Calculated properties

Crystal, Space group, Functional, Result
BiLi₂K, "Pmmn, No. 59", PBEsol+D3(BJ), unit-cell volume (Z = 2) 206.2 Å³; volume per atom 25.77 Å³
AlTa₄C₃ MAX phase, -, r2SCAN0, cell volume V (16 atoms) 201.9 Å³
InAlY₂O₆, "Cm, No. 8", MACE-MPA-0 (machine-learned potential), unit cell volume (60 atoms) 792.5 Å³; volume per atom 13.21 Å³
B2 AlIr, "Pm3̄m, No. 221", PBEsol, volume of the unit cell (Z = 1) 26.83 Å³; volume per atom 13.41 Å³
MoAgF₄, "I4₁md, No. 109", r2SCAN+U, cell volume V 366.7 Å³; number of atoms in the cell 24
InLiK₂P₂, "Ibam, No. 72", r2SCAN+rVV10, volume of the unit cell (24 atoms) 594.2 Å³
GaAlCu₂Se₂Te₂, "C2, No. 5", LDA, cell volume V (16 atoms) 378.3 Å³
NiSrSi₂, "C2/m, No. 12", r2SCAN, unit cell volume 151.5 Å³; number of atoms in the cell 8; volume per atom 18.93 Å³
AgAl2S4, P-42m, PET-OMat-S (machine-learned potential), cell volume 157.5 Å³; number of formula units Z 1; volume per atom 22.50 Å³
Mo₃V, "Immm, No. 71", PET-MAD-S 1.6 (machine-learned potential), volume of the conventional unit cell (8 atoms) 120.6 Å³; volume per atom 15.07 Å³
Zn₂N, "P4₂/mnm, No. 136", r2SCAN, unit cell volume 75.74 Å³; number of formula units Z 2
AuCa₂N, "R3̄m, No. 166", PBEsol+D3(BJ), "volume of the conventional unit cell (hexagonal axes, 12 atoms) 224.8 Å³"
SrLa2AlO4N, I4/mcm, HSE06, volume of the conventional unit cell (36 atoms) 531.4 Å³
PdYAsP, "P4/nmm, No. 129", PBEsol, unit cell volume (8 atoms) 145.2 Å³
MgLiF₃, "Pm3̄m, No. 221", PBE+D3(BJ), cell volume 58.18 Å³; number of atoms in the cell 5; volume per atom 11.64 Å³
CoY₆O₁₂, "R3̄, No. 148", SevenNet-l3i5 (machine-learned potential), unit cell volume (hexagonal axes) 777.2 Å³; number of atoms in the cell 57
P4S6, P21/m, r2SCAN+rVV10, unit cell volume (Z = 2) 471.4 Å³
Pt2In3, P-3m1, PBEsol, unit cell volume 99.08 Å³; number of atoms in the cell 5
zinc-blende ZnS, F-43m, Stillinger-Weber (force field), volume of the conventional unit cell (8 atoms) 158.0 Å³
ordered Ga₀.₇₅Al₀.₂₅P, "P3m1, No. 156", optB86b-vdW, conventional cell volume 164.2 Å³; number of atoms in the cell 8
CdPbSe₂, "P4̄m2, No. 115", PET-OMat-S (machine-learned potential), cell volume (8 atoms) 279.5 Å³
Bi₄In₂Ba₃, "C2/m, No. 12", r2SCAN, unit cell volume (Z = 2) 704.4 Å³
TcPtF₈, "C2, No. 5", r2SCAN, conventional cell volume 260.6 Å³; number of atoms in the cell 20
TiCrPt₂O₆, "C2/m, No. 12", r2SCAN+U, cell volume 431.2 Å³; number of atoms in the cell 40